Q: What does r²SCAN+U give for ZnFeSi4O10 (P4/ncc, no. 130)?
A: The enthalpy of formation is -2.69 eV atom⁻¹.

Q: What does r2SCAN give for La2Pt4AlSn3 (P-4m2, no. 115)?
A: The ε2 at 3 eV excluding the intraband (Drude) term is 7.5 and the ε2 at 5 eV excluding the intraband (Drude) term is 7.9.

Task: estimate the r²SCAN with spin–orbit coupling result for conduction electrons in Sr2CuZn2P3 (P63/mmc, no. 194) (remark: The undoped crystal's own electrons and holes change the coefficient by 10 μV/K or more up to 10¹⁹ per cm³ at 600 K and up to 10²⁰ at 900 K, and the second set's often at heavier doping and lower temperature too. Those values, of which some even have their sign reversed, hang on the gap, and on giving electrons and holes the same relaxation time. r2SCAN usually makes a gap too narrow. HSE06 gives these bands a gap of 0.81 eV).
Answer: Seebeck coefficient α for a doping density of 1e+19/cm³ at 900 K -88 μV K⁻¹, Seebeck coefficient α for a doping density of 1e+20/cm³ at 900 K -295 μV K⁻¹ and Seebeck coefficient α for a doping density of 1e+21/cm³ at 900 K -150 μV K⁻¹

Q: What does r²SCAN+rVV10 give for C6H2K2N2O4 (Pnma, no. 62)?
A: The energy above hull (E_hull) is 158 meV/atom, the cohesion energy is 5.42 eV atom⁻¹ and the ρ is 2.16 g cm⁻³.

Task: estimate the r²SCAN with HSE06 band edges result for Cl at the O position in CaTi2O5 (Pbam, no. 55) (site 4f at 0 0.5 0.29, in the growth that favours it most) (remark: further charges may be stable).
Answer: formation energy (charge +1, Fermi level at VBM) -1.94 eV

Task: estimate the r²SCAN with HSE06 band edges result for interstitial O in CuInW2O8 (C2/c, no. 15) (in the growth that favours it most) (remark: further charges may be stable).
Answer: formation energy (charge 0, Fermi level at VBM) 3.42 eV and formation energy (charge -2, Fermi level at VBM) 4.02 eV

Q: What does r²SCAN with HSE06 band edges give for Tb at the Cd position in ordered Mg0.8Cd0.2S (I-4m2, no. 119) (remark: further charges may be stable)?
A: The N_unpaired (excluding 4f, q = +1) is 0.00 and the N_unpaired (excluding 4f, q = 0) is 1.

Task: estimate the r2SCAN result for Mg6MnN5 (P63/mcm).
Answer: Vzz at the Mg nucleus 1.59 ×10²¹ V/m², EFG asymmetry parameter η at the Mg site 0.49, magnitude of the Mg quadrupole coupling constant 7.63 MHz, max. NQR freq. (Mg) 2.19 MHz, Vzz at the Mn nucleus -0.81 ×10²¹ V/m² and EFG asymmetry parameter η at the Mn site 0.00

Task: estimate the r2SCAN result for NiFeSe4 (P21/c, no. 14).
Answer: elastic tensor component C46 0.6 GPa

Task: estimate the PBEsol result for ZnAl4As4S (R3m, no. 160) (+2.4% biaxial strain in the (0001) plane).
Answer: atomic volume 23.0 Å³/atom

Q: What does r²SCAN+rVV10 give for the lead selenide (111)/rhombohedral gallium oxide (0001) interface?
A: The W_sep is 0.82 J m⁻², the shortest distance across the interface is 2.41 Å and the interfacial dipole energy is -0.33 eV.

Task: estimate the r2SCAN result for TiRhIn (P-62m, no. 189).
Answer: plasma frequency 1.84 eV, square root of the mean-square Fermi velocity 2.51 ×10⁵ m/s, figure of merit ρ0λ 39.6 ×10⁻¹⁶ Ω m², ωp,min 1.68 eV, Drude plasma energy (maximum over directions) 2.13 eV and resistivity–mean free path product along the best axis 31.4 ×10⁻¹⁶ Ω m²